DFT results

| crystal | space group | theory | remark | net magnetic moment [μB/formula unit] |
|---|---|---|---|---|
| Cr2S3 (chromic sulfide) | P6322 | r²SCAN | - | 0.00 |
| RhPdAl2 | Fm-3m | r²SCAN | - | 0.00 |
| CsCu2Br3 | Cmcm | r²SCAN | - | 0.00 |
| ThNH | F-43m | r2SCANh | - | 0.00 |
| RbPbFeBr5 | C2/c | r2SCAN+U+rVV10 | - | 0.00 |
| Ca2MnSbO6 | C2/m | r2SCAN+rVV10 | not the ground state | 4.0 |
| FeRu3 | C2/m | r²SCAN | not the ground state | 2.47 |
| CaP2O4F4 | C2/c | r²SCAN | - | 0.00 |
| Li2IrGa | F-43m | PBE | - | 0.00 |
| Mg3(PO4)2 | P21/c | HSEsol | - | 0.00 |
| CdAl2SnAs4 | I-42m | r2SCAN+rVV10 | - | 0.00 |
| Sc2AlO3N | R3m | r²SCAN | - | 0.00 |
| CrTiCN | R3m | AM05 | another spin order may be lower | 0.96 |
| Sr2TmTaO6 | Imm2 | r²SCAN | 4f moments left out | 0.00 |
| Ca2CrNbO6 | C2/m | r²SCAN | another spin order may be lower | 3.0 |
| Pb2ZnO5 | Cmcm | HSE06 | - | 0.00 |